Formula, Symmetry, System, Method, Remark, γ_surf [J/m^2]
tantalum niobium silicide TaNb2Si6, #21, "(001) surface, 6.6 Å slab", WC, doubtful: it includes the strain energy of another functional's geometry, 2.51